DFT results

| formula | symmetry | method | result |
|---|---|---|---|
| manganese vanadium sulfide Mn3VS4 | Pm-3m | r2SCAN+rVV10 | unit cell volume (8 atoms) 133.8 Å³ |
| Sr3Ca3Al4Te2O18 | P321 | r2SCAN meta-GGA | volume of the unit cell 332.7 Å³; number of formula units Z 1; volume per atom 11.09 Å³ |
| indium tin oxide In2SnO5 | Cmcm | HSE06 hybrid DFT | volume of the unit cell (32 atoms) 449.9 Å³; volume per atom 14.06 Å³ |
| molybdenum rhenium boride MoReB | Fmmm | r2SCAN meta-GGA | volume of the unit cell (Z = 8) 282.5 Å³ |
| CdSiAs2 | P-4m2 | r2SCAN+rVV10 | volume of the unit cell (Z = 1) 94.96 Å³; volume per atom 23.74 Å³ |
| Sc5AlN6 | C2/m | PET-OMAD-S (machine-learned potential) | unit cell volume (24 atoms) 256.8 Å³ |
| Y3ZrO | Pm-3m | PET-OMAD-S (machine-learned potential) | unit cell volume 109.5 Å³; number of formula units Z 1; volume per atom 21.90 Å³ |
| Zn4Te3Se | Cm | HSE06 hybrid DFT | unit cell volume 521.8 Å³; number of atoms in the cell 16 |
| indium aluminum oxide In3AlO6 | R3 | DFT (PBE) | unit-cell volume (hexagonal axes, 30 atoms) 359.1 Å³ |
| Nb4InGa | C2/m | AM05 | unit cell volume 214.4 Å³; number of atoms in the cell 12 |
| YB2C | Pbam | r2SCAN meta-GGA | conventional cell volume (Z = 4) 172.2 Å³ |
| Mg4Zr2SiGeN8 | P1 | SevenNet-l3i5 (machine-learned potential) | volume of the unit cell (16 atoms) 210.2 Å³ |